Simulation summary

WSe2 [P-6m2] by GFN1-xTB (tight binding) (remark: doubtful: it relaxed to a cell whose proportions differ from the given one's by over 8%) => cell volume V 174.8 Å³, number of formula units Z 3
Tb2O3 (terbium sesquioxide) [R-3c, #167] by r²SCAN => cell volume V (hexagonal axes) 443.7 Å³, number of formula units Z 6